DFT results

Al5 Ba2 Mg12 (R-3m)
functional: r2SCAN
volume-normalized absorption cross section of a small nanosphere in water (400–700 nm): 10 μm²/μm³
volume-normalized absorption cross section of a small nanosphere in water (700–1350 nm): 2.7 μm²/μm³

Hf1 Mg4 N8 Nb3 (R-3m)
functional: r2SCAN
volume-normalized absorption cross section of a small nanosphere in water (400–700 nm): 5.3 μm²/μm³
volume-normalized absorption cross section of a small nanosphere in water (700–1350 nm): 22 μm²/μm³

Ag4 Ga1 (I4/m)
functional: r2SCAN
volume-normalized absorption cross section of a small nanosphere in water (400–700 nm): 21 μm²/μm³
volume-normalized absorption cross section of a small nanosphere in water (700–1350 nm): 1.6 μm²/μm³

Ag1 In1 Y4 (P4/mmm)
functional: r2SCAN
volume-normalized absorption cross section of a small nanosphere in water (400–700 nm): 20 μm²/μm³
volume-normalized absorption cross section of a small nanosphere in water (700–1350 nm): 6.8 μm²/μm³